Calculated properties

* ordered ZrSe1.5S1.5 (Pm): r2SCAN+rVV10 elastic constant (C11) 90.7 GPa, elastic constant (C12) 22.4 GPa, elastic constant (C13) 13.4 GPa, elastic constant (C22) 138 GPa, elastic constant (C23) 16.0 GPa, elastic constant (C33) 45.3 GPa
* K2Ru(SO4)2·6H2O (P21/c): DFT-r2SCAN elastic constant (C46) 0.1 GPa